Simulation summary

indium oxide hydroxide (P2₁3) was studied in r2SCAN, where its bulk modulus B0 equals 155 GPa.

Within HSE06, ScV₂O₆ (Cm) is found to have a calculated direct gap Eg^dir of 2.39 eV.

Within r2SCAN, Sc₃Nb₂WC₆ (C2/m) is found to have a single-crystal elastic constant C11 of 508 GPa, a single-crystal elastic constant C12 of 119 GPa, a single-crystal elastic constant C13 of 123 GPa, a single-crystal elastic constant C22 of 508 GPa, a single-crystal elastic constant C23 of 124 GPa and a single-crystal elastic constant C33 of 474 GPa.

The Ru_Zr defect in ferroelectric orthorhombic zirconium oxide was studied in r²SCAN with HSE06 band edges, where its unpaired-spin count for q = -2 equals 0.00 and its unpaired-spin count for q = -4 equals 0.00.

CsCu₂BrCl₂ (P2₁/m) was studied in r²SCAN+rVV10, where its linear pressure coefficient of Eg equals 86.4 meV/GPa, its calculated dE_g/d ln V equals -1.77 eV, its calculated dE_g^dir/d ln V equals -1.77 eV and its K equals 20.5 GPa.

Within HSE06 + spin-orbit coupling, tr6-calcium digermanide is found to have an undoped a-axis Seebeck coefficient at 300 K of -56 μV K⁻¹, an undoped a-axis Seebeck coefficient at 600 K of -88 μV K⁻¹, an undoped a-axis Seebeck coefficient at 900 K of -106 μV K⁻¹, an intrinsic Scc(300 K) of -7 μV K⁻¹ and an intrinsic Scc(600 K) of -4 μV K⁻¹.

silver tetrathiotungstate (P-42m) was studied in r²SCAN+rVV10, where its E_hull equals 128 meV per atom, its cohesion energy equals 4.19 eV per atom, its ρ equals 4.83 g cm⁻³ and its energy of formation including the spin-orbit interaction equals -0.313 eV per atom.

Mn2Cm3Sb3O14 (R-3m) was studied in HSE06, where its largest site-projected moment magnitude in the curium atomic spheres equals 6.44 Bohr magnetons and its largest magnitude of the magnetisation integrated over one Mn-centred atomic sphere equals 4.27 Bohr magnetons.

Within r²SCAN + spin-orbit coupling, holes in SrYO(BO₃) (Pnma) is found to have a thermopower at 600 K for a doping level of 1e+18 cm⁻³ of 781 μV K⁻¹, a thermopower at 600 K for a doping level of 1e+19 cm⁻³ of 582 μV K⁻¹, a thermopower at 600 K for a doping level of 1e+20 cm⁻³ of 384 μV K⁻¹ and a thermopower at 600 K for a doping level of 1e+21 cm⁻³ of 187 μV K⁻¹.

Within r2SCAN, FePd3 (Pmmn) is found to have a V/N of 14.4 Å³ per atom.

Ag₄Sn₂Te₅ (R-3m) was studied in r²SCAN+rVV10, where its real part of the dielectric function at 633 nm equals 11 and its imaginary permittivity ε″ at 633 nm equals 19.

ordered Hf₀.₅Zr₀.₅Rh (Cmcm) was studied in r2SCAN, where its Hf 5d projected DOS at the Fermi level (states/eV per Hf atom) equals 0.27, its Zr 4d projected DOS at the Fermi level (states/eV per Zr atom) equals 0.36 and its Rh 4d projected DOS at the Fermi level (states/eV per Rh atom) equals 0.22.

Within r2SCAN, silver metaantimonate (C2/m) is found to have an electron mass parallel to the b-axis of 0.27 mₑ, a conduction-band effective mass at 2° from [10−1] of 0.29 mₑ and a conduction-band effective mass at 11° from [101] of 0.32 mₑ.

Within r2SCAN, AgNi₂AlO₄ (I-42m) (ε_biax = +1.2% in the (110) plane) is found to have a lowest zone-center optical phonon frequency (negative if imaginary) of 57.84 cm^-1.

Within LDA, Ta₂WAl (P4/mmm) (remark: doubtful: it includes the strain energy of another functional's geometry) is found to have a formation enthalpy of -0.09 eV per atom.

Within r2SCAN, Ba₂Ag₃Al (Fmmm) is found to have a Js of 0.021 T and an electron spin polarisation at εF of -9 %.

Within r2SCAN, Mg₈PdSi₂ (C2/m) is found to have a width of the hyperbolic region of 0.00 eV and a mean imaginary part of the interband dielectric function from 800 to 2500 nm of 39.

Na3TbAc2S6 (C2/m) was studied in r²SCAN+rVV10 (remark: 4f levels left out), where its E_hull equals 24 meV per atom, its ρ equals 4.73 g cm⁻³ and its energy of formation including the spin-orbit interaction equals -2.088 eV per atom.

Rb₂TcCl₄F₂ (C2/m) was studied in r²SCAN+rVV10, where its mean net atomic charge of Rb from Bader analysis equals 0.89 e, its mean net atomic charge of Tc from Bader analysis equals 1.98 e, its mean net atomic charge of Cl from Bader analysis equals -0.59 e and its mean net atomic charge of F from Bader analysis equals -0.69 e.

the AgAlSe₂ (101) (I-42d)/BaSnO₃ (110) (Pm-3m) heterointerface was studied in r²SCAN+rVV10 with HSE06 band edges, where its valence band offset ΔEv (positive if lower in the substrate) equals 2.22 eV and its conduction band offset ΔEc (positive if lower in the substrate) equals 1.95 eV.

Within r²SCAN+rVV10, C₂₀H₁₅NO (P-1) is found to have a number of 2p electrons per carbon atom in filled states of 2.8, a centroid of the occupied C 2p PDOS (E_VBM = 0) of -5.24 eV, a number of 1s electrons per hydrogen atom in filled states of 0.7, a centroid of the occupied H 1s PDOS (E_VBM = 0) of -6.23 eV, a number of 2p electrons per oxygen atom in filled states of 4.6 and a centroid of the occupied O 2p PDOS (E_VBM = 0) of -3.57 eV.

Within r2SCAN, LaAgO₃ (Pbcm) is found to have a frequency of the strongest IR mode of 567 cm^-1, an absolute infrared intensity of the most intense band of 638 km/mol, a summed IR intensity ΣI_IR of 3329 km/mol and a wavenumber of the highest-lying longitudinal polar phonon of 648 cm^-1.

Within r2SCAN, CaAl₂Sb₂O₇ (R32) is found to have a formation enthalpy of -2.51 eV per atom.

Within r2SCAN, MnFe₃Te₄ (Cm) is found to have a me* (DOS) of 3.5 mₑ, an electron effective density of states (Nc) at 300 K of 1.7e+20 cm⁻³, an energy separation to the next conduction band of the same spin of 0.12 eV, an effective mass of a hole (m*h) of 2.0 mₑ, a hole DOS effective mass of 3.3 mₑ and an effective DOS Nv (T = 300 K) of 1.5e+20 cm⁻³.

Within r2SCAN, O3-sodium titanium disulfide is found to have a bulk modulus B0 of 64 GPa.

Within r2SCAN, MgCuIn₃ (P2₁/c) is found to have a main component Vzz of the EFG tensor at Mg of 0.91 ×10²¹ V/m², a ηQ(Mg) of 0.85, a Mg NQCC (absolute value) of 4.38 MHz, a highest Mg NQR frequency of 1.19 MHz, a main component Vzz of the EFG tensor at Cu of -0.73 ×10²¹ V/m² and a ηQ(Cu) of 0.26.

Within HSE06 + spin-orbit coupling, electrons in MgSc₂HfO₆ (R3) is found to have a max. power factor/τ (T = 300 K) of 35 ×10¹⁰ W/(m K² s), a max. power factor/τ (T = 600 K) of 54 ×10¹⁰ W/(m K² s) and a max. power factor/τ (T = 900 K) of 62 ×10¹⁰ W/(m K² s).

ordered Ta₀.₅Nb₀.₅Pd (P4/mmm) was studied in r²SCAN+D3(BJ)-ATM+SOC, where its density of states within about 0.4 eV of the Fermi energy equals 0.695 states/eV per atom and its mixing enthalpy with respect to P4/mmm NbPd and P4/mmm TaPd equals -2.598 meV per atom.

Within r2SCAN, Y5GeAs4 (I4/m) is found to have an imaginary part of the dielectric constant due to interband transitions at 0.5 eV of 22, an imaginary part of the dielectric constant due to interband transitions at 0.75 eV of 15, an imaginary part of the dielectric constant due to interband transitions at 1 eV of 14, an imaginary part of the dielectric constant due to interband transitions at 1.25 eV of 13, an imaginary part of the dielectric constant due to interband transitions at 1.5 eV of 11 and an imaginary part of the dielectric constant due to interband transitions at 2 eV of 7.8.

The 189Os Mössbauer spectrum of Cs₂OsP₂ (Ibam) was studied in r²SCAN+rVV10, where its isomer shift δ at the Os site referred to the iridium-189 source equals -0.48 mm/s.

Within r2SCAN, GaO (Imm2) is found to have a Fröhlich coupling constant α for electrons of 0.872, a binding energy of the electron polaron of 58 meV, a polaronic electron mass of 0.31 mₑ, a hole–LO-phonon Fröhlich coupling αh of 1.48, a hole-polaron binding energy Eb of 101 meV and a hole polaron effective mass of 0.88 mₑ.

Ni on Zn's site in ZnGaON (Pca21) (in equilibrium with the phases into which the crystal would decompose) was studied in r²SCAN with HSE06 band edges (remark: further charges may be stable), where its defect formation energy at mid-gap equals 2.80 eV.